Simulation summary

We ran r2SCAN+rVV10 on GaCuLa₂Se₅ (space group Cmc2₁) and found that its quadrupole coupling size (Ga) is 10.9 MHz and its highest NQR line (Ga) is 6.19 MHz. We ran DFT (r2SCAN) on Ta5Nb2Mn (space group Pbam) and found that its quadrupole coupling size (Mn) is 15.8 MHz and its highest NQR line (Mn) is 4.45 MHz. We ran DFT (r2SCAN) on Zn₄Au₅Ca₂ (space group Immm) and found that its quadrupole coupling size (Zn) is 15.2 MHz and its highest NQR line (Zn) is 4.53 MHz. We ran DFT (r2SCAN) on PdRu₂Lu₃ (space group P4/mmm) and found that its quadrupole coupling size (Pd) is 101 MHz and its highest NQR line (Pd) is 30.2 MHz. When InBi₂O₄Cl (space group P4/mmm) is calculated with DFT (r2SCAN), the quadrupole coupling size (In) is 13.2 MHz, the highest NQR line (In) is 2.20 MHz, the field gradient Vzz (O) is -3.52 ×10²¹ V/m², the field gradient's asymmetry (O) is 0.89, the quadrupole coupling size (O) is 2.18 MHz and the highest NQR line (O) is 0.587 MHz. When SrNiPtAl5 (space group Imm2) is calculated with DFT (r2SCAN), the quadrupole coupling size (Ni) is 4.75 MHz and the highest NQR line (Ni) is 2.65 MHz. When CuZrP (space group P-6m2) is calculated with DFT (r2SCAN), the quadrupole coupling size (Cu) is 11.8 MHz, the highest NQR line (Cu) is 5.88 MHz, the field gradient Vzz (P) is -1.17 ×10²¹ V/m² and the field gradient's asymmetry (P) is 0.00. We ran DFT (r2SCAN) on ZnZrHf (space group Fmmm) and found that its quadrupole coupling size (Zr) is 29.8 MHz, its highest NQR line (Zr) is 7.87 MHz, its field gradient Vzz (Zn) is 4.93 ×10²¹ V/m², its field gradient's asymmetry (Zn) is 0.16, its quadrupole coupling size (Zn) is 14.5 MHz and its highest NQR line (Zn) is 4.34 MHz. When Nb₂SrBa₃O₉ (space group P6₃/mmc) is calculated with DFT (r2SCAN), the quadrupole coupling size (Nb) is 43.5 MHz and the highest NQR line (Nb) is 7.26 MHz. We ran r2SCAN+rVV10 on Cs2ReO2S2 (space group C2/c) and found that its quadrupole coupling size (Re) is 810 MHz, its highest NQR line (Re) is 235 MHz, its field gradient Vzz (O) is -3.21 ×10²¹ V/m², its field gradient's asymmetry (O) is 0.08, its quadrupole coupling size (O) is 1.99 MHz and its highest NQR line (O) is 0.595 MHz. When LiKBr₂ (space group Cmcm) is calculated with r2SCAN+rVV10, the quadrupole coupling size (Li) is 0.037 MHz and the highest NQR line (Li) is 0.021 MHz. When CuCo₂La₂ (space group Immm) is calculated with DFT (r2SCAN), the quadrupole coupling size (Co) is 44.6 MHz, the highest NQR line (Co) is 9.55 MHz, the field gradient Vzz (Cu) is -8.72 ×10²¹ V/m², the field gradient's asymmetry (Cu) is 0.11, the quadrupole coupling size (Cu) is 46.4 MHz and the highest NQR line (Cu) is 23.2 MHz.